## KBaPbNbO6 in F-43m
MACE-MPA-0 (machine-learned potential) results
cell volume V (40 atoms): 599.0 Å³
volume per atom: 14.98 Å³

## alpha-quartz SiO2 in P3221
MACE-MPA-0 (machine-learned potential) results
unit cell volume: 120.3 Å³
number of formula units Z: 3
volume per atom: 13.37 Å³

## EuCd2 in Imma
r2SCAN results
conventional cell volume (12 atoms): 328.4 Å³

## Pb2SnIF5 in Cm
r2SCAN+rVV10 results
unit cell volume (18 atoms): 345.6 Å³